| Crystal | Symmetry | Theory | Remark | Result |
|---|---|---|---|---|
| chalcopyrite MgSiAs2 | I-42d | PBEsol | without LO-TO splitting | maximum zone-center phonon frequency (no LO-TO splitting) 389 1/cm |
| CoPuC2 | Amm2, No. 38 | r²SCAN | - | ρ × λ (worst axis) 170 ×10⁻¹⁶ Ω m² |